C$_{10}$H$_{2}$I$_{2}$O$_{2}$S$_{2}$ (space group P2$_{1}$/c) by MS-PBEl → mean electron mass 3.33 electron masses
CrMoSe2S2 (space group P-6m2) by r²SCAN+rVV10 → net moment 0.0 μB per atom
Sr4Bi2O (space group I4mm) by r²SCAN and r²SCAN+rVV10 → largest Pockels coefficient 3.17 pm/V, largest n3r 76.0 pm/V, largest n3r over the permittivity along the field 2.39 pm/V
NaCaAlF6 (space group P321) by DFT-r2SCAN → elastic constant (C11) 97.0 GPa, elastic constant (C12) 44.5 GPa, elastic constant (C13) 54.7 GPa, elastic constant (C33) 88.6 GPa, elastic constant (C44) 33.4 GPa, elastic constant (C14) 4.7 GPa
SrCu$_{2}$Zn (space group R-3m) by DFT-r2SCAN → reflectance (450 nm) 58 %, reflectance (550 nm) 67 %, reflectance (633 nm) 73 %, reflectance (650 nm) 73 %
Rb$_{3}$Sc$_{2}$TiTe$_{6}$ (space group C2/m) by r²SCAN+rVV10 → Curie Weiss temperature 18 K
Ti$_{2}$NiC (space group Cmcm) by DFT-r2SCAN → nearest neighbours (Ti–C) 2.06 Å, nearest neighbours (Ni–Ni) 2.36 Å
TiSi$_{2}$N$_{4}$ (space group C2/m) by DFT-r2SCAN → net moment 0.0 μB per atom
monoclinic GaAlO3 (space group C2/m), Mg on Al's site by r²SCAN with HSE06 band edges (remark: further charges may be stable) → emission width at 300 K (electron capture at charge 0) 0.72 eV
VTaCB (space group P-6m2) by DFT-PBEsol → resistivity at 300 K 17 μΩ cm
CuPt-ordered Ga$_{0.5}$Al$_{0.5}$As, +1.5% isotropic strain within the (0001) plane by GW (G₀W₀@HSE06) → calculated band gap 1.8 eV
Nb$_{2}$Ru$_{2}$In (space group Cmcm) by DFT-r2SCAN → states at the Fermi level 0.26 per eV per atom